Calculations on Pt2TaTi5 (P-4m2) with DFT-r2SCAN yield an electrons per atom (filled shells, Ti 3d) of 2.9, a band centre from the Fermi level (filled shells, Ti 3d) of -1.48 eV, an electrons per atom (filled shells, Ta 5d) of 4.2, a band centre from the Fermi level (filled shells, Ta 5d) of -2.01 eV, an electrons per atom (filled shells, Pt 5d) of 8.8 and a band centre from the Fermi level (filled shells, Pt 5d) of -4.23 eV.
Calculations on In5PtRh4 (P4/mmm) with DFT-r2SCAN yield an electrons per atom (filled shells, Rh 4d) of 8.5, a band centre from the Fermi level (filled shells, Rh 4d) of -2.50 eV, an electrons per atom (filled shells, Pt 5d) of 9.1, a band centre from the Fermi level (filled shells, Pt 5d) of -3.50 eV, an electrons per atom (filled shells, In 5s) of 0.9 and a band centre from the Fermi level (filled shells, In 5s) of -7.07 eV.